DFT results

| Compound | Space group | Functional | Remark | Result |
|---|---|---|---|---|
| tetragonal Mn4NbGa3 | I4/mmm | GGA-PBEsol | - | unit cell volume 202.5 Å³; number of atoms in the cell 16; volume per atom 12.65 Å³ |
| monoclinic AcNpO4 | P2_1/c | GGA-PBEsol | - | unit cell volume 183.8 Å³; number of formula units Z 2 |
| rhombohedral CdMnS2 | R3m | PET-OMat-S (machine-learned potential) | not the ground state | volume of the conventional unit cell (hexagonal axes) 289.1 Å³; number of formula units Z 3 |
| cubic sodium trifluoromanganate | Pm-3m | GGA-PBEsol | - | cell volume (Z = 1) 69.67 Å³ |
| tetragonal CdHg4Se5 | I-4 | r²SCAN | - | cell volume 588.2 Å³; number of formula units Z 2; volume per atom 29.41 Å³ |
| cubic OsGe | P2_13 | r²SCAN | - | volume of the conventional unit cell 118.2 Å³; number of formula units Z 4 |
| Sc2N | P63mc | r2SCAN+D3(BJ) | - | cell volume (6 atoms) 94.80 Å³ |
| cubic technetium mononitride | Fm-3m | vdW-DF2 | - | volume of the conventional unit cell 88.15 Å³; number of formula units Z 4 |
| Y5Si3N9 | Cmce | HSE06 | - | unit cell volume 1707 Å³; number of atoms in the cell 136 |
| trigonal Ga2Al2PAs3 | P3m1 | GFN1-xTB (tight binding) | - | unit-cell volume 180.8 Å³; number of formula units Z 1; volume per atom 22.60 Å³ |
| SrSiO3 | P21 | GGA-PBE | - | volume of the conventional unit cell 151.1 Å³; number of atoms in the cell 10 |
| CoPt4Cu | P4/mmm | r²SCAN | - | cell volume (Z = 1) 84.12 Å³; volume per atom 14.02 Å³ |
| tetragonal niobium monophosphide | I4_1md | GGA-PBE | - | conventional cell volume (8 atoms) 127.8 Å³ |
| monoclinic BaCO3 | P21/m | LDA | - | volume of the unit cell 146.4 Å³; number of formula units Z 2; volume per atom 14.64 Å³ |
| rhombohedral MgNi3CuP10 | R3m | GGA-PBE | - | conventional cell volume (hexagonal axes) 779.8 Å³; number of atoms in the cell 45 |
| triclinic C15H13NO4 | P-1 | r2SCAN+rVV10 | - | unit cell volume 583.4 Å³; number of formula units Z 2 |
| tetragonal lithium nickel dioxide | I4_1/a | r2SCAN+U | - | unit cell volume 268.2 Å³; number of formula units Z 8 |
| fcc gold | - | LDA | - | cell volume V (4 atoms) 66.13 Å³ |
| monoclinic RbSbO2 | C2/c | vdW-DF2 | - | cell volume 356.4 Å³; number of atoms in the cell 16; volume per atom 22.28 Å³ |
| rocksalt lead monotelluride | - | GFN1-xTB (tight binding) | - | cell volume 241.3 Å³; number of formula units Z 4 |
| trigonal Mg2Pt | P-3m1 | GGA-PBE | - | volume of the unit cell (3 atoms) 51.48 Å³; volume per atom 17.16 Å³ |
| orthorhombic In2BP2As | Imm2 | PET-OMAD-S (machine-learned potential) | - | cell volume V (12 atoms) 249.0 Å³ |
| monoclinic TiNbAu6 | C2/m | r²SCAN | - | conventional cell volume 275.5 Å³; number of atoms in the cell 16 |
| Ag2Ta2P3Cl3 | Amm2 | WC | - | unit cell volume 372.1 Å³; number of atoms in the cell 20 |
| Li2HfAsP | P3m1 | r²SCAN | - | unit cell volume (Z = 1) 87.65 Å³ |
| rhombohedral Sc3YBN5 | R3m | PET-MAD-S 1.6 (machine-learned potential) | - | unit cell volume (hexagonal axes) 325.1 Å³; number of formula units Z 3; volume per atom 10.84 Å³ |
| triclinic C6H10INPbS2 | P-1 | rVV10 | - | unit cell volume (42 atoms) 519.9 Å³ |
| orthorhombic TaTi3Mo4 | Pmmm | GGA-PBEsol | - | unit-cell volume 124.5 Å³; number of formula units Z 1 |
| tetragonal GeSi7 | P-4m2 | r²SCAN | - | volume of the unit cell 163.2 Å³; number of formula units Z 1 |
| tetragonal YGaO2S | P4mm | HSE06 | - | volume of the unit cell (Z = 1) 76.91 Å³ |
| monoclinic ScTaBi2Cl2 | P2/m | PBE+D3(BJ) | - | cell volume 144.7 Å³; number of formula units Z 1; volume per atom 24.12 Å³ |
| Cr2CP2 | R-3m | vdW-DF3-opt2 | - | unit cell volume (hexagonal axes, 15 atoms) 164.2 Å³ |